Within r2SCAN with HSE06 band edges, the point defect F(O) in feldspar-type SrGa2Si2O8 (site 8f at 0.14 0.46 0.39, in the growth that favours it most) is found to have an energy of defect formation with the Fermi level at the gap centre of 0.71 eV.
the vanadium tungsten sulfide V4WS8 (P63/mmc, hexagonal) was studied in r²SCAN, where its bulk modulus K equals 85 GPa.
Within r2SCAN+rVV10, As1 Ge1 Se1 (C2/m, monoclinic) is found to have an average partial charge on germanium by Bader partitioning of 0.72 e, an average partial charge on arsenic by Bader partitioning of -0.17 e and an average partial charge on selenium by Bader partitioning of -0.55 e.
the Sc-Au-Ga compound Sc2AuGa3 (P3m1, trigonal) was studied in AM05 (remark: doubtful: it includes the strain energy of another functional's geometry), where its E_f equals -0.71 eV/atom.
Within r2SCAN+rVV10, the cesium magnesium plutonium telluride CsMgPuTe3 (Cmcm, orthorhombic) is found to have an electric field gradient (EFG) Vzz at cesium nuclei of 2.30 ×10²¹ V/m², a η of the EFG at Cs of 0.12, a Cs quadrupolar coupling constant CQ (absolute value) of 0.190 MHz, a highest zero-field quadrupole resonance frequency of the Cs nuclei of 0.041 MHz, an electric field gradient (EFG) Vzz at magnesium nuclei of -0.95 ×10²¹ V/m² and a η of the EFG at Mg of 0.00.
Within r2SCAN+U, Cl6 Cu4 F1 Mn1 (F-43m, cubic) is found to have a Cu 3d projected DOS at the Fermi level (states/eV per Cu atom) of 1.40, a Mn 3d projected DOS at the Fermi level (states/eV per Mn atom) of 0.21, a Cl 3p projected DOS at the Fermi level (states/eV per Cl atom) of 0.32 and a F 2p projected DOS at the Fermi level (states/eV per F atom) of 0.17.
the lanthanum aluminum oxide La4Al2O (I4/mmm, tetragonal) (on the lattice of La4Ga2O) was studied in LDA, where its density of states within about 0.2 eV of the Fermi energy equals 0.872 states/eV per atom.
Within r²SCAN, the Sr-Mg-Zn-In compound SrMgZnIn2 (I4mm, tetragonal) is found to have an average volume per atom of 25.7 Å³/atom.